Calculations on La4RhO7 in C2/m, no. 12 with HSE yield a calculated least direct gap of 1.41 eV. With HSE, we obtain for tetragonal KH2PO4 a calculated least direct gap of 7.61 eV and a calculated band gap with spin-orbit coupling of 7.59 eV. In the lab, KH2PO4 (I-42d) shows a band gap of 7.0 eV (298 K). Calculations on Ag2CdSiTe3S in Cm, no. 8 with HSE yield a calculated least direct gap of 1.27 eV. Calculations on LuNpO4 in R-3m, no. 166 with r²SCAN yield a calculated least direct gap of 0.62 eV and a calculated band gap with spin-orbit coupling of 0.35 eV. Calculations on K2W(O2)4 in R-3c, no. 167 with r²SCANh yield a calculated least direct gap of 3.91 eV, a calculated band gap with spin-orbit coupling of 3.90 eV, a density of 3.95 g/cm³ and an energy above competing phases of 299 meV/atom. With HSE, we obtain for CsNaCdCl4 in P21/m, no. 11 a calculated least direct gap of 5.26 eV and a calculated band gap with spin-orbit coupling of 5.25 eV. With HSE, we obtain for KSmF4 in Pnma, no. 62 (remark: 4f levels left out) a calculated least direct gap of 9.61 eV. Calculations on C30H28S2 in P-1, no. 2 with HSE yield a calculated least direct gap of 3.45 eV and a calculated band gap with spin-orbit coupling of 3.45 eV. Calculations on Sr3Al2Sb4 in C2/c with HSE yield a calculated least direct gap of 1.18 eV, a calculated band gap with spin-orbit coupling of 0.97 eV and a calculated least direct gap with spin-orbit coupling of 1.08 eV. Calculations on RbNdTe4 in P4/nbm, no. 125 with HSE (remark: 4f levels left out) yield a calculated least direct gap of 1.56 eV, a calculated band gap with spin-orbit coupling of 0.74 eV and a calculated least direct gap with spin-orbit coupling of 1.50 eV. Calculations on Na2S4O6·2H2O in C2, no. 5 with HSE yield a calculated least direct gap of 4.94 eV and a calculated band gap with spin-orbit coupling of 4.94 eV. Calculations on CdZnTe2 in I-42d with HSE yield a calculated least direct gap of 1.88 eV. With HSE, we obtain for MgIn2P12N22 in C2/m a calculated least direct gap of 4.38 eV, a density of 3.53 g/cm³ and an energy above competing phases of 6 meV/atom. Calculations on RbAcVS4 in P21/m, no. 11 with HSE yield a calculated least direct gap of 1.90 eV and a calculated band gap with spin-orbit coupling of 1.89 eV. With HSE, we obtain for Ba3Sb2S7 in P1, no. 1 a calculated least direct gap of 2.43 eV and a calculated band gap with spin-orbit coupling of 2.35 eV. With HSE, we obtain for KPN2 in I-42d a calculated least direct gap of 5.27 eV and a calculated band gap with spin-orbit coupling of 5.26 eV.